Simulation summary

## Y3AsSe6 [Cmc21]
r2SCAN+rVV10 results
energy above hull: 70 meV/atom
cohesive energy: 4.84 eV/atom
density: 5.20 g/cm³

## rhombohedral CaNb(BO$_3$)$_2$ [R-3]
r2SCAN results
energy above hull: 64 meV/atom
cohesive energy: 6.63 eV/atom
density: 3.76 g/cm³

## CdAlCl4 [P-1]
r2SCAN+rVV10 results
energy above hull: 12 meV/atom
cohesive energy: 3.30 eV/atom
density: 2.92 g/cm³

## monoclinic TlFeF$_4$ [C2/c]
r2SCAN+U results
energy above hull: 0.0 meV/atom
density: 6.17 g/cm³
formation energy with spin-orbit coupling: -2.418 eV/atom